DFT results

When HfMnAu4 [P4/mmm, #123] is calculated with r2SCAN meta-GGA, the lowest zone-centre optic mode frequency (negative when imaginary) is 56.78 cm⁻¹.

We ran HSE06 hybrid DFT on Pd3Au [I4/mmm, #139] (P = 2 GPa) and found that its lowest zone-centre optic mode frequency (negative when imaginary) is 120.6 cm⁻¹.